First-principles data

We ran DFT (r2SCAN) on La3Y2Al3O12 (Ia-3d) (face: (0 0 1)) and found that its surface energy of the most stable (001) termination is 1.25 J/m^2.